{"compound": "SrTiNiP2 (strontium titanium nickel phosphide)", "space_group": "I-4m2, #119", "method": "hybrid DFT (HSE06)", "theoretical least direct gap [eV]": 0.58, "theoretical band gap with spin-orbit coupling [eV]": 0.43, "theoretical least direct gap with spin-orbit coupling [eV]": 0.55}
{"compound": "Sr4SnTe5 (strontium tin telluride)", "space_group": "I4/mmm, #139", "system": "p-type transport", "method": "HSE06 + spin-orbit coupling", "Seebeck coefficient at 900 K (doping 1e+18 per cm³) [μV/K]": 520, "Seebeck coefficient at 900 K (doping 1e+19 per cm³) [μV/K]": 329, "Seebeck coefficient at 900 K (doping 1e+20 per cm³) [μV/K]": 160, "Seebeck coefficient at 900 K (doping 1e+21 per cm³) [μV/K]": 67}
{"compound": "MgCoNiGa", "space_group": "F-43m", "method": "DFT (r2SCAN)", "plasma frequency [eV]": 4.50, "rms Fermi velocity [×10⁵ m/s]": 5.75, "resistivity times mean free path [×10⁻¹⁶ Ω m²]": 14.4}
{"compound": "MgLu3O (magnesium lutetium oxide)", "space_group": "Pmmm, #47", "system": "in the MgSc3O lattice", "method": "r2SCAN+D3(BJ)", "density of states within about 0.2 eV of the Fermi level [states/eV per atom]": 0.605}
{"compound": "C49 titanium disilicide", "measured": "TiSi2 (orthorhombic, Fddd): formation enthalpy = -42.9 kcal/mol", "method": "WC", "remark": "doubtful: it includes the strain energy of another functional's geometry", "energy of formation [eV/atom]": -0.64}
{"compound": "TaNbSn4", "space_group": "I422", "system": "+4.5% biaxial strain in the (110) plane", "method": "SevenNet-l3i5 (machine-learned potential)", "volume [Å³/atom]": 23.6}
{"compound": "BaBi6O4(PO4)4", "space_group": "P-1, #2", "system": "p-type transport", "method": "r2SCAN + spin-orbit coupling", "highest power factor over relaxation time (300 K) [×10¹⁰ W/(m K² s)]": 7.8, "highest power factor over relaxation time (600 K) [×10¹⁰ W/(m K² s)]": 11, "highest power factor over relaxation time (900 K) [×10¹⁰ W/(m K² s)]": 12}
{"compound": "Ir(SO4)2", "space_group": "C2/m, #12", "method": "r2SCAN+rVV10", "mean spins with what they induce (Ir) [μB]": 1}